We ran r²SCAN on TaW4Mo in P21/m and found that its average Bader volume of Ta is 14.4 Å3, its average Bader volume of W is 16.6 Å3 and its average Bader volume of Mo is 16.0 Å3.